Calculations on AgAl3 in P4/mmm with PBE yield a unit-cell volume (Z = 1) of 67.08 Å³. Calculations on the Nb-W compound NbW in Pm-3m with PBE yield a unit-cell volume (2 atoms) of 33.93 Å³. Calculations on Mn2NCl in P-4m2 with MACE-MPA-0 (machine-learned potential) yield a unit-cell volume (Z = 1) of 60.09 Å³. Calculations on the calcium zinc mercury arsenide Ca<sub>4</sub>Zn<sub>3</sub>HgAs<sub>4</sub> in P1 with PBEsol yield a unit-cell volume of 273.5 Å³, a number of formula units Z of 1 and a volume per atom of 22.79 Å³. With PBE, we obtain for the lead aluminum tantalum oxide Pb<sub>2</sub>AlTaO<sub>6</sub> in P4/mmm a unit-cell volume (Z = 1) of 125.7 Å³. With PBEsol, we obtain for the copper zirconium telluride Cu<sub>3</sub>Zr<sub>5</sub>Te<sub>12</sub> in P-3m1 a unit-cell volume of 536.6 Å³ and a number of atoms in the cell of 20. With HSE06, we obtain for CoPdPt2N in P4/mmm (remark: doubtful) a unit-cell volume (5 atoms) of 66.86 Å³. With r2SCAN, we obtain for Ni6IrCu2 in C2/m a unit-cell volume of 205.7 Å³ and a number of formula units Z of 2. With HISS, we obtain for the mercury molybdenum fluoride HgMoF<sub>6</sub> in R-3m a unit-cell volume (hexagonal axes, Z = 3) of 706.7 Å³ and a volume per atom of 29.44 Å³. With r2SCAN, we obtain for the Pd-Cu-Ag-Au compound Pd<sub>3</sub>Cu<sub>21</sub>Ag<sub>2</sub>Au<sub>10</sub> in Pmmm a unit-cell volume (36 atoms) of 496.4 Å³. Calculations on Fe8 Ge2 Si9 in P-4c2 with r2SCAN yield a unit-cell volume of 961.4 Å³ and a number of formula units Z of 4. Calculations on the sodium iron phosphide NaFeP in P4/nmm with vdW-DF-cx yield a unit-cell volume of 95.71 Å³, a number of atoms in the cell of 6 and a volume per atom of 15.95 Å³. With SevenNet-0 (machine-learned potential), we obtain for the Mn-Co-Sn compound MnCo<sub>2</sub>Sn<sub>3</sub> in Cmmm a unit-cell volume of 215.7 Å³ and a number of formula units Z of 2. Calculations on Sr3Fe2PbO9 in P-3m1 with r2SCAN yield a unit-cell volume of 187.7 Å³ and a number of formula units Z of 1. With r2SCAN, we obtain for B20-type MnGe a unit-cell volume (8 atoms) of 114.9 Å³ and a volume per atom of 14.36 Å³. Calculations on Bi1 O1 S1 in I4/mmm with MACE-MPA-0 (machine-learned potential) yield a unit-cell volume (Z = 4) of 227.9 Å³.